monoclinic RbYP2O7 in P21/c | DFT (r2SCAN) | electrons per atom (filled shells, O 2p): 5.0 | band centre from the valence band top (filled shells, O 2p): -2.51 eV
tetragonal Zr4CuGe in P4/mcc | DFT (r2SCAN) | electrons per atom (filled shells, Ge 4p): 3.0 | band centre from the Fermi level (filled shells, Ge 4p): -2.88 eV
orthorhombic CaSO3 in Ama2 | DFT (r2SCAN) | electrons per atom (filled shells, S 3p): 2.1 | band centre from the valence band top (filled shells, S 3p): -5.45 eV | electrons per atom (filled shells, O 2p): 5.0 | band centre from the valence band top (filled shells, O 2p): -3.64 eV
rhombohedral Na8CmSi6O18 in R-3m | DFT (r2SCAN) | electrons per atom (filled shells, O 2p): 5.2 | band centre from the valence band top (filled shells, O 2p): -2.66 eV
orthorhombic Sr2Rh3Ir2B4 in Fmmm | DFT (r2SCAN) | electrons per atom (filled shells, Rh 4d): 8.3 | band centre from the Fermi level (filled shells, Rh 4d): -2.65 eV | electrons per atom (filled shells, Ir 5d): 7.9 | band centre from the Fermi level (filled shells, Ir 5d): -3.67 eV | electrons per atom (filled shells, B 2p): 2.5 | band centre from the Fermi level (filled shells, B 2p): -3.83 eV
trigonal C6H16ClN in P31c | r²SCAN+rVV10 | electrons per atom (filled shells, C 2p): 3.1 | band centre from the valence band top (filled shells, C 2p): -4.44 eV | electrons per atom (filled shells, H 1s): 0.7 | band centre from the valence band top (filled shells, H 1s): -4.82 eV | electrons per atom (filled shells, N 2p): 3.4 | band centre from the valence band top (filled shells, N 2p): -6.80 eV
monoclinic C4H6AgF6N2Sb in P21/c | r²SCAN+rVV10 | electrons per atom (filled shells, Ag 4d): 9.8 | band centre from the valence band top (filled shells, Ag 4d): -1.40 eV | electrons per atom (filled shells, Sb 5s): 0.6 | band centre from the valence band top (filled shells, Sb 5s): -9.53 eV | electrons per atom (filled shells, Sb 5p): 0.8 | band centre from the valence band top (filled shells, Sb 5p): -6.40 eV
rhombohedral Cs2Mg(SeO3)2 in R-3m | DFT (r2SCAN) | electrons per atom (filled shells, Cs 5p): 5.9 | band centre from the valence band top (filled shells, Cs 5p): -6.68 eV | electrons per atom (filled shells, Se 4p): 2.2 | band centre from the valence band top (filled shells, Se 4p): -4.42 eV | electrons per atom (filled shells, O 2p): 5.0 | band centre from the valence band top (filled shells, O 2p): -2.16 eV
Pb7Bi4Se13 in C2/m | r²SCAN+rVV10 | electrons per atom (filled shells, Pb 6s): 1.9 | band centre from the valence band top (filled shells, Pb 6s): -7.34 eV | electrons per atom (filled shells, Pb 6p): 1.6 | electrons per atom (filled shells, Bi 6s): 2.0 | band centre from the valence band top (filled shells, Bi 6s): -10.46 eV | electrons per atom (filled shells, Bi 6p): 2.3
monoclinic Rb3Sr2UO6 in C2/m | r²SCAN+U | electrons per atom (filled shells, Rb 4p): 5.9 | band centre from the valence band top (filled shells, Rb 4p): -11.47 eV | electrons per atom (filled shells, U 6d): 1.7 | band centre from the valence band top (filled shells, U 6d): -3.44 eV | electrons per atom (filled shells, U 5f): 2.6 | band centre from the valence band top (filled shells, U 5f): -1.42 eV
Ba2Au3SnSb4 in P-4m2 | r²SCAN+rVV10 | electrons per atom (filled shells, Sn 5p): 2.7 | electrons per atom (filled shells, Sb 5s): 1.8 | band centre from the Fermi level (filled shells, Sb 5s): -9.60 eV | electrons per atom (filled shells, Sb 5p): 3.8 | band centre from the Fermi level (filled shells, Sb 5p): -3.32 eV
triclinic C4H9NO2S in P-1 | r²SCAN+rVV10 | electrons per atom (filled shells, C 2p): 2.6 | band centre from the valence band top (filled shells, C 2p): -5.38 eV | electrons per atom (filled shells, H 1s): 0.6 | band centre from the valence band top (filled shells, H 1s): -6.01 eV | electrons per atom (filled shells, O 2p): 4.7 | band centre from the valence band top (filled shells, O 2p): -3.32 eV